Simulation summary

PrTeCl (P4/nmm) by r2SCAN and r2SCAN+rVV10 => ε∞ 8.10, ionic dielectric constant 8.09, refractive index n 2.85, birefringence 0.299, sub-gap reflectivity R 0.230, optical polarizability 13.9 Å³ per formula unit
Y2O3, Ti migration by the interstitial mechanism, bixbyite, charge +4 by CCSD(T) embedded in RPA+ (remark: r2SCAN's barrier changed by -0.51 eV from the smaller supercell to the larger, so it may not be converged in the cell's size; r2SCAN's value in the smaller cell, where this and the later corrections are taken, differs from the larger cell's by 0.52 eV; this method missed its lab check) => migration energy for three-dimensional diffusion 1.83 eV